Simulation summary

BaSr₂Ca₂Si₂N₆ (C2/c) by r2SCAN meta-GGA → cell volume V 838.8 Å³, number of formula units Z 4
K₂AuH₅ (I4mm) by PBEsol+D3 → unit cell volume (Z = 2) 257.6 Å³, volume per atom 16.10 Å³
CsYTe₃O₈ (R3̄) by MS2 → volume of the unit cell (hexagonal axes, 78 atoms) 1346 Å³
KBCl₄ (P6₃) by GGA-PBE → unit cell volume (12 atoms) 375.5 Å³
LiTi₂AsTe₂ (R3̄m) by r2SCAN+rVV10 → volume of the unit cell (hexagonal axes, 18 atoms) 372.8 Å³
KHgSbS3 (P21/c) by r2SCAN+rVV10 → unit-cell volume (Z = 4) 650.2 Å³, volume per atom 27.09 Å³
SiGe (P6₃/mmc) by r2SCAN meta-GGA → cell volume V 71.28 Å³, number of formula units Z 2
MnZn (Pm3̄m) by CHGNet 0.3.0 (machine-learned potential) (remark: not the ground state) → unit cell volume 27.94 Å³, number of atoms in the cell 2